formula, space group, case, method, remark, result, measured
ZnO, -, "diffusion of interstitial Fe, triply positive, unpaired electrons: 5", r2SCAN, "In r2SCAN a form with the displaced host atom further from the guest, or the host further rearranged, lies up to 0.3 eV below the lowest compact form", migration barrier within the (0 0 1) plane 1.08 eV; three-dimensional diffusion barrier (upper limit) 1.31 eV, -
GeO2, P3121, "Si migration by the interstitial mechanism, α-quartz, charge 0", r2SCAN, "r2SCAN's barrier changed by +0.45 eV from the smaller supercell to the larger, so it may not be converged in the cell's size; In r2SCAN a form with the displaced host atom further from the guest, or the host further rearranged, lies up to 0.1 eV below the lowest compact form; At the highest saddle the closed shell isn't the lowest electronic state", migration barrier in all three dimensions 3.34 eV, -
tetragonal Zn2SnO4, "P4_122, #91", "Zn vacancy hopping, ion charge: 2, path: the easiest", HSE06 on a learned potential's paths, -, diffusion barrier 0.25 eV, -
zinc-blende BAs, -, "diffusion of interstitial Zr, net charge 0", HSE06, this method missed its lab check, migration energy for three-dimensional diffusion 2.33 eV, -
wurtz-stannite AgCd2GaS4, -, "Ag vacancy hopping, ion charge: 1, path: the easiest", r2SCAN on a learned potential's paths, -, diffusion barrier 1.20 eV, -
GaAs, -, "diffusion of interstitial P, singly negative", HSE06, -, migration barrier in all three dimensions 0.92 eV, -
Ti, P63/mmc, "Al migration by the vacancy mechanism, hcp, on Ti's site, paired with a vacancy of Ti", r2SCAN, -, migration barrier within the (0 0 1) plane 0.97 eV; energy of the highest saddle point for an impurity jump 0.97 eV; three-dimensional diffusion barrier (upper limit) 1.16 eV; activation energy for diffusion 3.28 eV; formation energy of a vacancy 2.34 eV; solute-vacancy binding energy (positive = attractive) 0.03 eV, "Ti (β, Im-3m): activation energy of diffusion 213.1 kJ/mol (for Al, 1193 to 1873 K, listed as inter-diffusion)"
Y2O3, Ia-3, "Ga migration by the interstitial mechanism, bixbyite, charge +1", HSE06, -, migration barrier in all three dimensions 0.50 eV, -
zinc-blende ZnS, -, "diffusion of interstitial Mg, doubly positive", HSE06, this method missed its lab check, migration energy for three-dimensional diffusion 0.95 eV, -
β-Si3N4, -, "diffusion of interstitial P, singly negative", RPA+ on r2SCAN's orbitals, this method missed its lab check, migration energy E_m parallel to [0 0 1] 0.64 eV, -
rutile SnO2, -, "diffusion of the In_Sn-V_Sn complex, net charge -5", r2SCAN, "r2SCAN's barrier changed by -0.46 eV from the smaller supercell to the larger, so it may not be converged in the cell's size; The guest and the vacancy have formal charges of one sign, so they may repel, and be kept together only by the definition", migration barrier in all three dimensions 2.21 eV; energy of the highest saddle point for an impurity jump 2.00 eV, -
Ge, -, "diffusion of interstitial K, singly positive", RPA+ on HSE06's orbitals, The program warned of gap_may_close, migration energy for three-dimensional diffusion 1.40 eV, -
Cu2InGaS4, I-4, "Cu migration by the interstitial mechanism, charge: 1, path: the easiest", r2SCAN on a learned potential's paths, -, diffusion barrier 0.08 eV, -
Ba2Mn2OSe2F2, I4/mmm, "Ba migration by the vacancy mechanism, charge: 2, path: the easiest", r2SCAN on a learned potential's paths, -, diffusion barrier 1.71 eV, -
tetragonal AgScCr2O8, "I-4m2, #119", "Ag vacancy hopping, ion charge: 1, path: the easiest", HSE06 on a learned potential's paths, -, diffusion barrier 1.42 eV, -
trigonal Na14Mn2O9, "P-3, #147", "diffusion of interstitial Na, ion charge: 1, path: the easiest", r2SCAN+U on a learned potential's paths, -, diffusion barrier 0.67 eV, -